Calculated properties

[HSE06 + SOC] SrCuP (P63/mmc), p-type carriers: highest power factor over relaxation time (300 K) = 5.5 ×10¹⁰ W/(m K² s), highest power factor over relaxation time (600 K) = 15 ×10¹⁰ W/(m K² s), highest power factor over relaxation time (900 K) = 27 ×10¹⁰ W/(m K² s)
[HSE06 + SOC] AgB4O6F (C2), electron carriers: highest power factor over relaxation time (300 K) = 3.4 ×10¹⁰ W/(m K² s), highest power factor over relaxation time (600 K) = 9.4 ×10¹⁰ W/(m K² s), highest power factor over relaxation time (900 K) = 17 ×10¹⁰ W/(m K² s)
[HSE06 + SOC] ordered Ba0.5Sr0.5ZnOTe (P3m1), electron carriers: highest power factor over relaxation time (300 K) = 16 ×10¹⁰ W/(m K² s), highest power factor over relaxation time (600 K) = 48 ×10¹⁰ W/(m K² s), highest power factor over relaxation time (900 K) = 83 ×10¹⁰ W/(m K² s)
[r²SCAN + SOC] SrPt4P6 (C2/c), p-type carriers (remark: The undoped crystal's own electrons and holes change the coefficient by 10 μV/K or more up to 10¹⁸ per cm³ at 600 K and up to 10¹⁹ at 900 K, and the second set's often at heavier doping and lower temperature too. Those values, of which some even have their sign reversed, hang on the gap, and on giving electrons and holes the same relaxation time. r2SCAN usually makes a gap too narrow. HSE06 gives these bands a gap of 0.84 eV): highest power factor over relaxation time (300 K) = 17 ×10¹⁰ W/(m K² s), highest power factor over relaxation time (600 K) = 35 ×10¹⁰ W/(m K² s), highest power factor over relaxation time (900 K) = 50 ×10¹⁰ W/(m K² s)